Crystal; Symmetry; Method; Result
magnesium oxide; -; PBE+D3; unit cell volume (8 atoms) 74.95 Å³
K3Zn2HF6; I4/mmm; DFT-r2SCAN; cell volume V (24 atoms) 341.3 Å³
RhSbS; P213; DFT-r2SCAN; cell volume (12 atoms) 223.6 Å³
KGeP; P3m1, No. 156; PET-MAD-S 1.6+D3(BJ) (machine-learned potential); cell volume V (Z = 1) 73.70 Å³
Ti2NbCN2; Imm2, No. 44; DFT-PBEsol; unit cell volume (12 atoms) 119.0 Å³
MgRhGe; I4/mmm; DFT-r2SCAN; "conventional cell volume 203.5 Å³; number of atoms in the cell 12"
Ca3La2Ag3CrF18; P1, No. 1; DFT-r2SCAN; "conventional cell volume (Z = 1) 361.3 Å³; volume per atom 13.38 Å³"
Y8BTe3Se3; R-3m; r²SCAN+rVV10; "conventional cell volume (hexagonal axes) 1231 Å³; number of formula units Z 3; volume per atom 27.35 Å³"
YBiHfO5; Pna21, No. 33; r²SCAN+rVV10; "unit-cell volume (32 atoms) 444.2 Å³; volume per atom 13.88 Å³"
Pt6AlSn; P4/mmm, No. 123; DFT-r2SCAN; "conventional cell volume 124.1 Å³; number of atoms in the cell 8"
Zr3AuO; Cmcm, No. 63; DFT-r2SCAN; volume of the unit cell (20 atoms) 350.0 Å³
MgSiTe3; R-3, No. 148; r²SCAN+rVV10; "cell volume V (hexagonal axes) 892.8 Å³; number of atoms in the cell 30; volume per atom 29.76 Å³"
Hg2SeTe; P3m1, No. 156; PET-OMat-S (machine-learned potential); "cell volume V 135.6 Å³; number of formula units Z 1"
Ni; Im-3m; DFT-r2SCAN; "volume of the conventional unit cell 20.96 Å³; number of atoms in the cell 2"
LiMoO2; C2/m; DFT-r2SCAN; unit-cell volume (16 atoms) 145.9 Å³
RbPbTlBr6; P312, No. 149; PET-OMAD-S (machine-learned potential); "unit-cell volume 352.5 Å³; number of formula units Z 1; volume per atom 39.17 Å³"
stannite Cu2HgGeS4; -; r²SCAN+D3(BJ)-ATM+SOC; "cell volume V (Z = 2) 313.5 Å³; volume per atom 19.59 Å³"
trifluorosulfonium tetrafluoroborate; Pnma, No. 62; HSE06+D3; volume of the unit cell (36 atoms) 490.7 Å³
Fe2CoPdNi2; C2/m, No. 12; EAM (force field); "unit cell volume 143.3 Å³; number of atoms in the cell 12"
MgAgSb; F-43m; DFT-r2SCAN; unit-cell volume (12 atoms) 295.3 Å³
Sc6Ga2O; Fm-3m, No. 225; DFT-PBEsol; "unit cell volume 648.8 Å³; number of atoms in the cell 36; volume per atom 18.02 Å³"
ZnIn2SnO6; R3; r²SCAN+rVV10; "unit cell volume (hexagonal axes) 357.9 Å³; number of formula units Z 3"
ordered Cs0.25Li0.75TaO3; Im-3, No. 204; SevenNet-l3i5 (machine-learned potential); "unit cell volume 474.5 Å³; number of atoms in the cell 40"
AgIn2NiBiSb; C2, No. 5; DFT-HSE06; conventional cell volume (Z = 2) 263.0 Å³
Zr2Au3; P4/nmm; DFT-HSE06; unit cell volume (Z = 2) 191.3 Å³
gallium phosphide; -; DFT-PBE; "unit-cell volume (Z = 4) 166.9 Å³; volume per atom 20.87 Å³"
Sn2Te3; Pnma; vdW-DF3-opt2; "cell volume V 640.4 Å³; number of atoms in the cell 20"
Ag2Cu3Al5; Cm, No. 8; DFT-r2SCAN; cell volume V (20 atoms) 303.5 Å³
CaZrPd2; P4/mmm, No. 123; DFT-HSE06; "conventional cell volume 83.24 Å³; number of formula units Z 1; volume per atom 20.81 Å³"
Ag2ZnCl4; Aem2; PET-MAD-S 1.6 (machine-learned potential); volume of the conventional unit cell (28 atoms) 721.0 Å³
Ta2Co2Al; P4/mbm, No. 127; PET-OMat-S (machine-learned potential); unit cell volume (10 atoms) 145.3 Å³
SrTiTeO5; C2/c, No. 15; DFT-r2SCAN; conventional cell volume (Z = 4) 467.5 Å³